Calculated properties

[r2SCAN+rVV10] TiFr2As2 (space group Ibam, No. 72): mean Bader basin volume (Fr) = 45.2 Å³, mean Bader basin volume (Ti) = 12.0 Å³, mean Bader basin volume (As) = 43.9 Å³
[r2SCAN+rVV10] a-Zr0.64Al0.17Sr0.14La0.05O0.912N0.559 (remark: a learned potential made the glass): mean Born charge (Al) = 2.82 e, mean Born charge (La) = 4.21 e, mean Born charge (N) = -3.11 e, mean Born charge (O) = -2.52 e, mean Born charge (Sr) = 2.63 e, mean Born charge (Zr) = 4.61 e